crystal & symmetry & method & result \\
\hline
Nb12PtIn3 & Pmmm & DFT-r2SCAN & Nb 4d electron count per atom (filled states) 4.3; barycentre of the filled part of the Nb 4d band referenced to the Fermi energy -1.90 eV; Pt 5d electron count per atom (filled states) 8.7; barycentre of the filled part of the Pt 5d band referenced to the Fermi energy -4.39 eV; In 5s electron count per atom (filled states) 1.0; barycentre of the filled part of the In 5s band referenced to the Fermi energy -6.58 eV \\
Bi2CoRuO8 & Cmmm & r²SCAN+U & Bi 6s electron count per atom (filled states) 1.2; barycentre of the filled part of the Bi 6s band referenced to the valence band edge E_v -9.82 eV; Bi 6p electron count per atom (filled states) 1.1; barycentre of the filled part of the Bi 6p band referenced to the valence band edge E_v -5.41 eV; Co 3d electron count per atom (filled states) 7.1; barycentre of the filled part of the Co 3d band referenced to the valence band edge E_v -3.15 eV \\
Rh2GaSn & P4/mmm & DFT-r2SCAN & Sn 5s electron count per atom (filled states) 1.3; barycentre of the filled part of the Sn 5s band referenced to the Fermi energy -8.75 eV; Sn 5p electron count per atom (filled states) 2.5; barycentre of the filled part of the Sn 5p band referenced to the Fermi energy -4.94 eV \\
PbCeBr6 & R-3 & r²SCAN+rVV10 & Br 4p electron count per atom (filled states) 5.3; barycentre of the filled part of the Br 4p band referenced to the valence band edge E_v -1.43 eV \\
GeV2O6 & P-1 & r²SCAN+U & O 2p electron count per atom (filled states) 4.9; barycentre of the filled part of the O 2p band referenced to the valence band edge E_v -4.13 eV \\
SrO2 (strontium dioxide) & P42/mnm & DFT-r2SCAN & O 2p electron count per atom (filled states) 4.6; barycentre of the filled part of the O 2p band referenced to the valence band edge E_v -3.26 eV \\
AgMnOTe & P4/nmm & DFT-r2SCAN & Ag 4d electron count per atom (filled states) 9.8; barycentre of the filled part of the Ag 4d band referenced to the Fermi energy -4.30 eV; Mn 3d electron count per atom (filled states) 5.1; barycentre of the filled part of the Mn 3d band referenced to the Fermi energy -3.41 eV; O 2p electron count per atom (filled states) 5.2; barycentre of the filled part of the O 2p band referenced to the Fermi energy -5.12 eV \\
Cs3PdPb4 & Pmmn & DFT-r2SCAN & Pb 6p electron count per atom (filled states) 2.7; barycentre of the filled part of the Pb 6p band referenced to the Fermi energy -1.40 eV \\
Ti8Sn2Bi & C2/m & DFT-r2SCAN & Ti 3d electron count per atom (filled states) 3.0; barycentre of the filled part of the Ti 3d band referenced to the Fermi energy -1.32 eV; Sn 5s electron count per atom (filled states) 1.4; barycentre of the filled part of the Sn 5s band referenced to the Fermi energy -8.19 eV; Sn 5p electron count per atom (filled states) 3.2; barycentre of the filled part of the Sn 5p band referenced to the Fermi energy -3.05 eV \\
YCoGa4 & Cmcm & DFT-r2SCAN & Y 4d electron count per atom (filled states) 2.2; barycentre of the filled part of the Y 4d band referenced to the Fermi energy -2.73 eV; Co 3d electron count per atom (filled states) 8.0; barycentre of the filled part of the Co 3d band referenced to the Fermi energy -1.57 eV; Ga 4s electron count per atom (filled states) 1.1; barycentre of the filled part of the Ga 4s band referenced to the Fermi energy -6.51 eV \\
HfIrPtZn & I-4m2 & DFT-r2SCAN & Hf 5d electron count per atom (filled states) 3.2; barycentre of the filled part of the Hf 5d band referenced to the Fermi energy -3.48 eV; Ir 5d electron count per atom (filled states) 8.2; barycentre of the filled part of the Ir 5d band referenced to the Fermi energy -2.89 eV; Pt 5d electron count per atom (filled states) 9.0; barycentre of the filled part of the Pt 5d band referenced to the Fermi energy -4.06 eV \\
PdCu6Ga & P-6m2 & DFT-r2SCAN & Pd 4d electron count per atom (filled states) 9.5; barycentre of the filled part of the Pd 4d band referenced to the Fermi energy -3.12 eV; Cu 3d electron count per atom (filled states) 9.8; barycentre of the filled part of the Cu 3d band referenced to the Fermi energy -3.02 eV; Ga 4s electron count per atom (filled states) 1.4; barycentre of the filled part of the Ga 4s band referenced to the Fermi energy -6.99 eV \\
CoMn(PO4)2 & P1 & r²SCAN+U & Co 3d electron count per atom (filled states) 7.0; barycentre of the filled part of the Co 3d band referenced to the valence band edge E_v -3.85 eV; Mn 3d electron count per atom (filled states) 4.8; barycentre of the filled part of the Mn 3d band referenced to the valence band edge E_v -4.75 eV; P 3p electron count per atom (filled states) 1.0; barycentre of the filled part of the P 3p band referenced to the valence band edge E_v -6.08 eV \\
C13H21NO2 & P-1 & r²SCAN+rVV10 & C 2p electron count per atom (filled states) 2.9; barycentre of the filled part of the C 2p band referenced to the valence band edge E_v -4.21 eV; H 1s electron count per atom (filled states) 0.7; barycentre of the filled part of the H 1s band referenced to the valence band edge E_v -5.01 eV; O 2p electron count per atom (filled states) 4.7; barycentre of the filled part of the O 2p band referenced to the valence band edge E_v -2.44 eV \\
Ag2CuAuF6 & P-1 & DFT-r2SCAN & F 2p electron count per atom (filled states) 5.7; barycentre of the filled part of the F 2p band referenced to the valence band edge E_v -4.45 eV \\
Zr3RhPt2ZnIn2 & Amm2 & DFT-r2SCAN & Zr 4d electron count per atom (filled states) 3.0; barycentre of the filled part of the Zr 4d band referenced to the Fermi energy -2.47 eV; Rh 4d electron count per atom (filled states) 8.4; barycentre of the filled part of the Rh 4d band referenced to the Fermi energy -2.52 eV; Pt 5d electron count per atom (filled states) 8.9; barycentre of the filled part of the Pt 5d band referenced to the Fermi energy -3.94 eV \\
Zr6Fe2Ga & Immm & DFT-r2SCAN & Ga 4p electron count per atom (filled states) 2.6; barycentre of the filled part of the Ga 4p band referenced to the Fermi energy -2.28 eV \\
Ca2Pt9Al16 & Immm & DFT-r2SCAN & Pt 5d electron count per atom (filled states) 9.1; barycentre of the filled part of the Pt 5d band referenced to the Fermi energy -4.42 eV; Al 3p electron count per atom (filled states) 2.2; barycentre of the filled part of the Al 3p band referenced to the Fermi energy -4.11 eV \\
ScZrZnIn & Pmmm & DFT-r2SCAN & In 5s electron count per atom (filled states) 1.2; barycentre of the filled part of the In 5s band referenced to the Fermi energy -6.15 eV; In 5p electron count per atom (filled states) 2.8; barycentre of the filled part of the In 5p band referenced to the Fermi energy -2.45 eV \\
RaCeO3 & Imma & DFT-r2SCAN & Ce 5d electron count per atom (filled states) 1.6; barycentre of the filled part of the Ce 5d band referenced to the valence band edge E_v -2.24 eV; Ce 4f electron count per atom (filled states) 0.9; barycentre of the filled part of the Ce 4f band referenced to the valence band edge E_v -0.96 eV; O 2p electron count per atom (filled states) 4.9; barycentre of the filled part of the O 2p band referenced to the valence band edge E_v -1.38 eV \\
Sc2Ir2Ga3 & C2/m & DFT-r2SCAN & Ga 4p electron count per atom (filled states) 2.3; barycentre of the filled part of the Ga 4p band referenced to the Fermi energy -3.64 eV \\
Rb3Ba2NpTe6 & C2/m & r²SCAN+rVV10 & Rb 4p electron count per atom (filled states) 6.0; barycentre of the filled part of the Rb 4p band referenced to the valence band edge E_v -10.72 eV; Ba 5p electron count per atom (filled states) 6.0; barycentre of the filled part of the Ba 5p band referenced to the valence band edge E_v -12.53 eV; Np 6d electron count per atom (filled states) 2.4; Np 5f electron count per atom (filled states) 4.0 \\
PrYb3S6 & P21/m & r²SCAN+rVV10 & Pr 5d electron count per atom (filled states) 1.8; Yb 5d electron count per atom (filled states) 1.9; Yb 4f electron count per atom (filled states) 13.3; barycentre of the filled part of the Yb 4f band referenced to the Fermi energy -1.64 eV; S 3p electron count per atom (filled states) 4.6; barycentre of the filled part of the S 3p band referenced to the Fermi energy -2.03 eV \\
MgZn12 & I4/mmm & DFT-r2SCAN & Zn 3d electron count per atom (filled states) 10; barycentre of the filled part of the Zn 3d band referenced to the Fermi energy -7.96 eV \\